DFT results

When FeCo4In5 in P4/mmm, no. 123 (ε_[110] = +1.6%, uniaxial) is calculated with PBEsol+DMFT, the maximum long-time d-shell magnetic moment in the paramagnetic phase is 1.745 μB, the largest instantaneous d-shell moment m_inst is 2.255 μB and the quasi-particle mass in units of the bare band mass is 2.572.
We ran PBEsol+DMFT on PdNiTe4 in P2/m (+2.25% shear strain between [001] and [010]) and found that its maximum long-time d-shell magnetic moment in the paramagnetic phase is 0.078 μB, its largest instantaneous d-shell moment m_inst is 1.012 μB and its quasi-particle mass in units of the bare band mass is 1.092.